First-principles data

| Compound | Space group | Method | Reflectivity (450 nm) [%] | Reflectivity (550 nm) [%] | Reflectivity (633 nm) [%] | Reflectivity (650 nm) [%] |
|---|---|---|---|---|---|---|
| Ca-Y-Al compound CaY4Al5 | P4/mmm | r2SCAN | 59 | 61 | 60 | 61 |
| CsRbAlF6 | P3m1 | r2SCAN | 4 | 4 | 2 | 2 |
| Zr5CN4 | R-3m | r2SCAN | 24 | 74 | 91 | 91 |
| Sc-Co-Al compound Sc6Co7Al16 | Fm-3m | r2SCAN | 49 | 46 | 47 | 47 |
| La-Cu-Al compound LaCu6Al6 | Immm | r2SCAN | 61 | 58 | 58 | 58 |
| Ho-Tc compound HoTc2 | P6_3/mmc | r2SCAN | 62 | 63 | 65 | 66 |
| K(NH3)2S | C2/c | r2SCAN+rVV10 | 9 | 23 | 34 | 34 |
| Hf3TiSb2P2 | P3m1 | r2SCAN | 43 | 44 | 45 | 46 |